DFT results

Crystal  Symmetry  System  Functional  Remark  Result
Bi₇Cu₁₆TaO₃₂  C2  -  HSEsol  -  E_form -0.93 eV atom⁻¹
Bi₂AuO₅  P4/ncc  -  DFT (r2SCAN)  -  CIE 1976 lightness 53; color coordinate a* 1; b* (CIELAB color) 0.00; C*ab 1
tetragonal lanthanum fluoroselenide  -  -  DFT-PBEsol  -  average volume per atom 19.9 A^3/atom
Sc₂ZrAlN  P4/mmm  -  DFT (r2SCAN)  -  compression modulus 128 GPa
ordered Hg₀.₇₅Cd₀.₂₅Se  Pmn2₁  positive charge carriers (holes)  r²SCAN + spin-orbit coupling  The undoped crystal's own electrons and holes change the coefficient by 10 μV/K or more up to 10¹⁹ per cm³ at 300 K, up to 10²⁰ at 600 K and up to 10²⁰ at 900 K, and the second set's often at heavier doping and lower temperature too. Those values, of which some even have their sign reversed, hang on the gap, and on giving electrons and holes the same relaxation time. r2SCAN can close a real gap. HSE06 gives these bands a gap of 0.21 eV  thermopower at 900 K for a doping level of 1e+18 cm⁻³ -69 μV K⁻¹; thermopower at 900 K for a doping level of 1e+19 cm⁻³ -41 μV K⁻¹; thermopower at 900 K for a doping level of 1e+20 cm⁻³ 175 μV K⁻¹; thermopower at 900 K for a doping level of 1e+21 cm⁻³ 115 μV K⁻¹
Mg₃VO₄  R3̄m  -  r²SCAN+U  -  E_form -2.82 eV atom⁻¹
BiNi₂Te₃  C2/m  -  r²SCAN+rVV10  -  electronic density of states at the Fermi level N(EF) 0.35 per eV per atom
ordered BeGeAs₀.₅P₁.₅  C2  -  DFT (r2SCAN)  -  magnetic moment per atom 0.00 μB/atom
PrRhIn  P6̄2m  -  DFT (r2SCAN)  -  ħω_p (intraband, unscreened) 3.35 eV; smallest principal Drude plasma energy ħω_p 2.82 eV; lowest volume plasmon energy Ep 12.74 eV; αs (opaque sample) 41 %; VLT (10 nm film) 23 %; hyperbolic bandwidth 0.00 eV
amorphous Zn₀.₆₁Sn₀.₁₉In₀.₁₁Ga₀.₀₉O₁.₂₉  -  -  r²SCAN with HSE06's shift  a learned potential made the glass  optical constant n at 633 nm 2.051
C12H22F3OP  Cc  -  r²SCAN + spin-orbit coupling  -  spin splitting of the valence band 0.00 meV; spin splitting of the conduction band 0.00 meV
ordered Zr₀.₅Ti₀.₅S₂  C2/m  missing titanium atom, at the chemical potential limit most favorable to the defect  r²SCAN+rVV10 with HSE06 band edges  further charges may be stable  formation energy for EF in the middle of the band gap 2.74 eV